| Formula | Symmetry | Theory | Result |
|---|---|---|---|
| SnInAgS<sub>4</sub> | Imma | r2SCAN meta-GGA | volume of the unit cell (Z = 4) 634.2 Å³ |
| CsCl-type PdBe | - | DFT (PBEsol) | volume of the unit cell (2 atoms) 21.93 Å³ |
| ZnMg<sub>2</sub>O<sub>3</sub> | Immm | HSE06 hybrid DFT | volume of the unit cell 113.3 Å³; number of formula units Z 2 |
| Mo<sub>2</sub>V<sub>2</sub>Ge<sub>3</sub>Si<sub>5</sub> | Amm2 | DFT (PBEsol) | volume of the unit cell 324.3 Å³; number of atoms in the cell 24 |
| Al2NP | P3m1 | RPBE | volume of the unit cell 62.52 Å³; number of formula units Z 1 |
| Pb3Sb2S4Te2 | R-3m | rVV10 | volume of the unit cell (hexagonal axes, 33 atoms) 958.8 Å³ |
| WLuN<sub>3</sub> | R3c | r2SCAN+rVV10 | volume of the unit cell (hexagonal axes) 358.2 Å³; number of formula units Z 6 |
| AlCu<sub>4</sub>Mo | Cmmm | MS-PBEl | volume of the unit cell 152.2 Å³; number of atoms in the cell 12 |
| CoLu<sub>2</sub>Ge<sub>4</sub> | Cmcm | DFT (PBE) | volume of the unit cell 525.0 Å³; number of formula units Z 4; volume per atom 18.75 Å³ |
| Au<sub>3</sub>CsP<sub>6</sub> | P2/m | r2SCAN meta-GGA | volume of the unit cell (Z = 1) 247.2 Å³ |
| SbAgSn<sub>2</sub>Al<sub>2</sub> | P-6m2 | PBE+D3 | volume of the unit cell (Z = 1) 136.0 Å³; volume per atom 22.66 Å³ |
| PS2 | P-3m1 | r2SCAN+rVV10 | volume of the unit cell 53.94 Å³; number of atoms in the cell 3 |
| Ni<sub>6</sub>Pt<sub>2</sub>Fe<sub>6</sub>PdCo | Cm | PET-OMat-S (machine-learned potential) | volume of the unit cell 367.0 Å³; number of atoms in the cell 32 |
| Al<sub>2</sub>B<sub>4</sub>N<sub>5</sub>As | R3 | DFT-LDA | volume of the unit cell (hexagonal axes, Z = 3) 319.2 Å³ |
| ScRbO<sub>2</sub> | P6<sub>3</sub>/mmc | r2SCAN meta-GGA | volume of the unit cell 117.0 Å³; number of atoms in the cell 8 |
| Ir<sub>4</sub>Sb<sub>3</sub>AsS<sub>4</sub> | R3 | DFT (PBEsol) | volume of the unit cell (hexagonal axes, Z = 3) 635.6 Å³ |
| GeSnO<sub>3</sub> | Pm-3m | DFT (PBEsol) | volume of the unit cell (5 atoms) 64.67 Å³ |
| NiRu<sub>2</sub>Mo | P4/mmm | AM05 | volume of the unit cell (Z = 1) 51.74 Å³; volume per atom 12.94 Å³ |
| UInNa<sub>2</sub>Br<sub>8</sub> | P2/m | r2SCAN+U | volume of the unit cell (Z = 1) 392.6 Å³ |
| t-hafnium dioxide | - | r2SCAN meta-GGA | volume of the unit cell (6 atoms) 65.60 Å³; volume per atom 10.93 Å³ |
| InScY<sub>2</sub>N<sub>4</sub> | P4mm | r2SCAN meta-GGA | volume of the unit cell 107.7 Å³; number of formula units Z 1; volume per atom 13.46 Å³ |
| Y<sub>6</sub>As<sub>2</sub>P<sub>3</sub>Te | C2/m | r2SCAN meta-GGA | volume of the unit cell 587.6 Å³; number of atoms in the cell 24 |
| AlScBa | I4/mmm | r2SCAN+SOC | volume of the unit cell 394.4 Å³; number of atoms in the cell 12 |
| NbLaO<sub>3</sub> | Pnma | r2SCAN meta-GGA | volume of the unit cell 269.8 Å³; number of formula units Z 4; volume per atom 13.49 Å³ |
| CrSeCl | Pmmn | r2SCAN+rVV10 | volume of the unit cell (Z = 2) 128.3 Å³ |
| CdLiRb<sub>2</sub>F<sub>6</sub> | Fm-3m | DFT-LDA | volume of the unit cell 547.9 Å³; number of formula units Z 4; volume per atom 13.70 Å³ |
| CsCl-type AlPd | - | r2SCAN meta-GGA | volume of the unit cell 28.62 Å³; number of formula units Z 1 |
| PdMg<sub>2</sub>O<sub>4</sub> | Cmmm | r2SCAN meta-GGA | volume of the unit cell (14 atoms) 151.0 Å³ |
| ZrPd<sub>2</sub>CoO<sub>6</sub> | Imma | r2SCAN+U | volume of the unit cell 455.2 Å³; number of formula units Z 4 |
| LaEuN2 | R-3m | r2SCAN+rVV10 | volume of the unit cell (hexagonal axes) 206.6 Å³; number of formula units Z 3 |
| TlSeO<sub>3</sub>F | P2<sub>1</sub>/m | r2SCAN+D3(BJ) | volume of the unit cell 191.5 Å³; number of formula units Z 2 |
| LuInBr6 | C2 | r2SCAN+rVV10 | volume of the unit cell 509.0 Å³; number of atoms in the cell 16 |